Computed values

formula & space group & method & result \\
\hline
Ti$_2$CaO$_5$ & #55 & DFT-r2SCAN & electric field gradient (EFG) V$_{zz}$ at calcium nuclei -1.58 ×10²¹ V/m²; Ca-site field-gradient asymmetry parameter 0.46; magnitude of e²qQ/h at the Ca site 1.56 MHz; highest Ca NQR frequency 0.327 MHz \\
Ba5Er8Zn4O21 & I4/m & DFT-r2SCAN & electric field gradient (EFG) V$_{zz}$ at zinc nuclei 3.93 ×10²¹ V/m²; Zn-site field-gradient asymmetry parameter 0.30; magnitude of e²qQ/h at the Zn site 11.6 MHz; highest Zn NQR frequency 3.42 MHz \\
InAg$_2$Sr$_2$ & #15 & DFT-r2SCAN & electric field gradient (EFG) V$_{zz}$ at indium nuclei -1.37 ×10²¹ V/m²; In-site field-gradient asymmetry parameter 0.09; magnitude of e²qQ/h at the In site 25.5 MHz; highest In NQR frequency 4.25 MHz \\
Sr2Cu3O4Cl2 & I4/mmm & r2SCAN+U & electric field gradient (EFG) V$_{zz}$ at strontium nuclei 0.57 ×10²¹ V/m²; Sr-site field-gradient asymmetry parameter 0.02; magnitude of e²qQ/h at the Sr site 4.20 MHz; highest Sr NQR frequency 0.699 MHz; electric field gradient (EFG) V$_{zz}$ at oxygen nuclei 7.54 ×10²¹ V/m²; O-site field-gradient asymmetry parameter 0.75 \\